DFT results

Ca<sub>5</sub>Mg<sub>4</sub>In<sub>4</sub> [I4/m, tetragonal] by r2SCAN => mean Bader charge (Ca) 1.26 e, mean Bader charge (Mg) 1.10 e, mean Bader charge (In) -2.68 e
Zr<sub>3</sub>MnRh<sub>2</sub> [Cmmm, orthorhombic] by r2SCAN => mean Bader charge (Zr) 1.38 e, mean Bader charge (Mn) -0.74 e, mean Bader charge (Rh) -1.71 e
SrAl<sub>2</sub>Se<sub>2</sub>S<sub>2</sub> [Cccm, orthorhombic] by r2SCAN+rVV10 => mean Bader charge (Sr) 1.58 e, mean Bader charge (Al) 2.29 e, mean Bader charge (Se) -1.51 e, mean Bader charge (S) -1.58 e
CrAs<sub>3</sub> [Im-3, cubic] by r2SCAN => mean Bader charge (Cr) 1.01 e, mean Bader charge (As) -0.34 e